LaCd [R-3m]
functional: r2SCAN
DOS within ~0.4 eV of E_F: 1.058 states/eV per atom

HfBe7 [P-6m2]
functional: r2SCAN
DOS within ~0.4 eV of E_F: 0.447 states/eV per atom

NbWSe4 [P-6m2]
functional: GFN1-xTB (tight binding)
DOS within ~0.4 eV of E_F: 0.574 states/eV per atom

Ba [Im-3m], La substituting for Ba, 1 in 32
functional: optB88-vdW
DOS within ~0.4 eV of E_F: 1.107 states/eV per atom

MnHg3 [P4/mmm]
functional: LAK
DOS within ~0.4 eV of E_F: 0.399 states/eV per atom
maximum local spin moment: 4.351 Bohr magnetons

Fe3Pt2Pd3Ni4 [P2/m], substitutional Cu impurity at the Ni site (next to 4 Fe, 2 Ni, 3 Pd and 3 Pt), 25% Cu doping
functional: LDA
DOS within ~0.4 eV of E_F: 0.958 states/eV per atom
spin polarization near the Fermi level: -53.95 %
total spin magnetic moment of the cell: 12.99 Bohr magnetons
maximum local spin moment: 3.067 Bohr magnetons

TaTiAl6 [Cmmm]
functional: LDA
DOS within ~0.4 eV of E_F: 0.312 states/eV per atom
shear modulus (VRH average): 106.7 GPa
E_Hill: 252.1 GPa
highest Gamma-point phonon wavenumber of the calculated cell: 391.3 cm⁻¹
Poisson's ratio (Voigt–Reuss–Hill average): 0.181
v_L (polycrystal): 7.170 km s⁻¹

Na2NiCl4 [I41/amd], biaxial ε_∥ = +4.5%, (001) plane
functional: PBEsol
remark: doubtful: the average over energy may be far from the value at the Fermi level itself, and can even change the other way
DOS within ~0.4 eV of E_F: 0.482 states/eV per atom